DFT results

Ru3Pt [P-6m2, #187] by DFT (PBE) → volume 14.2 Å³ per atom
RuZn3 [I4/mmm] by r2SCAN meta-GGA → formation energy from the elements -0.17 eV/atom
K2LuScS4 [R-3m, #166] by HSE06 hybrid DFT → calculated direct band gap 3.71 eV, density ρ 3.69 g/cm3, decomposition energy ΔE_d (compound minus competing phases) 6 meV atom⁻¹
PrCoGe(001) surface [P4/nmm, #129], nonmagnetic calculation by r2SCAN meta-GGA → workfunction 2.34 eV
rhombohedral germanium telluride by DFT (PBE) → formation energy from the elements -0.10 eV/atom [lab value: formation enthalpy = -32.64 kJ/mol (298 K)]
Na6PdI8 [Fm-3m, #225] by a learned potential, quasi-harmonic to first order, on a structure that the potential relaxed and DFT didn't → α_L (directional avg., 300 K, ML potential) 33.5 10⁻⁶/K, thermodynamic Grüneisen parameter at 300 K computed with a machine-learned interatomic potential 1.35, thermal pressure coefficient at 300 K from a machine-learning potential 1.61 MPa/K, a-axis CTE at 300 K (MLIP) 33.5 10⁻⁶/K, α_b (300 K, MLIP) 33.5 10⁻⁶/K, thermal expansion coefficient along the c axis at 300 K from a machine-learned potential 33.5 10⁻⁶/K
Cu4TiS4 [I-42m, #121] by HSEsol → formation energy from the elements -0.69 eV/atom
Li2CrNbO4 [P63/mmc, #194] by r2SCAN meta-GGA → volume 9.1 Å³ per atom